Calculated properties

formula; space group; system; functional; remark; result
rhombohedral HgGa4As4Se; R3m; substitutional Li on the Hg site (Li_Hg); HSE06 hybrid DFT; -; "acceptor level (0/-) above E_v 0.02 eV; acceptor level (0/-) below E_c 0.96 eV"
w-AlN; -; substitutional Ti on the Al site (Ti_Al); DD-RSH-CAM; -; "donor level (+/0) above E_v 3.63 eV; acceptor level (0/-) above E_v 5.71 eV"
tetragonal AgBi4F13 (silver bismuth fluoride); I-4; missing F atom (v_F), site 8g at 0.07 0.36 0.89; DD-RSH-CAM; further charges may be stable; "transition level (+/-) above E_v 5.46 eV; transition level (+/-) below E_c 2.52 eV"
Nb2O2(SO4)3; Pna21; Cl on O's site, site 4a at 0.12 0.65 0.23; r2SCAN with HSE06 band edges; further charges may be stable; "donor level (+/0) above E_v 3.47 eV; donor level (+/0) below E_c 1.28 eV"
cubic Sr6TiO8 (strontium titanium oxide); Fm-3m; substitutional Ho on the Sr site (Ho_Sr); r2SCAN with HSE06 band edges; "further charges may be stable; 4f levels left out"; "donor level (+/0) above E_v 3.59 eV; donor level (+/0) below E_c 1.16 eV"
tetragonal RbNaS (rubidium sodium sulfide); P4/nmm; substitutional Mg on the Na site (Mg_Na); HSE06 hybrid DFT; further charges may be stable; "donor level (+/0) above E_v 3.39 eV; donor level (+/0) below E_c 0.08 eV"
tetragonal Cu2BeSiS4; I-42m; substitutional N on the S site (N_S); DD-RSH-CAM; -; "acceptor level (0/-) above E_v 1.16 eV; acceptor level (0/-) below E_c 2.13 eV"
In2(CN2)3; R-3c; P on N's site; HSE06 hybrid DFT; further charges may be stable; "transition level (4+/2+) above E_v 1.00 eV; transition level (4+/2+) below E_c 2.37 eV; transition level (2+/0) above E_v 1.03 eV; transition level (2+/0) below E_c 2.34 eV"